Task: estimate the r2SCAN result for AsIn4P2Sb (R3m, #160).
Answer: cell volume (hexagonal axes) 687.8 Å³, number of formula units Z 3 and volume per atom 28.66 Å³

Task: estimate the r2SCAN result for AuSbSr2 (P4/mmm, #123).
Answer: conventional cell volume (4 atoms) 122.4 Å³

Task: estimate the r2SCAN result for Ge4Te3Se (P3m1).
Answer: volume of the conventional unit cell 229.0 Å³, number of atoms in the cell 8 and volume per atom 28.63 Å³

Q: What does PBE+D3(BJ) give for As4Si3 (I-43d, #220)?
A: The conventional cell volume is 571.3 Å³ and the number of formula units Z is 4.

Q: What does PET-OMat-S (machine-learned potential) give for AuCuGa2O4 (P-6m2, #187)?
A: The unit cell volume is 95.74 Å³, the number of formula units Z is 1 and the volume per atom is 11.97 Å³.

Q: What does r2SCAN give for Pd3Ta (P6_3/mmc, #194)?
A: The unit cell volume (Z = 2) is 121.7 Å³.

Task: estimate the PET-OMat-S (machine-learned potential) result for PbLaTi2O6 (R32).
Answer: unit cell volume (hexagonal axes, Z = 3) 375.5 Å³

Task: estimate the PBEsol result for Hg5SSeTe3 (R3m).
Answer: unit cell volume (hexagonal axes) 944.1 Å³ and number of atoms in the cell 30

Q: What does r2SCAN give for As2BaCuZn (P4/nmm, #129)?
A: The cell volume (10 atoms) is 220.4 Å³.

Q: What does r2SCAN give for α-NaFeO2-type HfN2Sr?
A: The unit cell volume (hexagonal axes, Z = 3) is 170.7 Å³.

Task: estimate the PET-OMat-S (machine-learned potential) result for AlC3Ge2NSn (Pm, #6).
Answer: conventional cell volume (Z = 1) 103.7 Å³

Task: estimate the r2SCAN result for N3SiY4 (P6_3/mmc, #194).
Answer: unit-cell volume 268.5 Å³ and number of formula units Z 2

Q: What does r2SCAN+rVV10 give for Rb3YAc2S6 (C2/m)?
A: The unit cell volume (24 atoms) is 735.4 Å³.

Q: What does CHGNet 0.3.0 (machine-learned potential) give for Mn4FeRu3Ni4Ga4 (P-43m)?
A: The volume of the unit cell (Z = 1) is 203.2 Å³ and the volume per atom is 12.70 Å³.

Task: estimate the r2SCAN+rVV10 result for CuHf2Te6 (Pm, #6).
Answer: conventional cell volume 241.0 Å³ and number of atoms in the cell 9

Task: estimate the r2SCAN result for Ga2Ir2Sr3 (Pbcm, #57).
Answer: unit cell volume 694.4 Å³ and number of atoms in the cell 28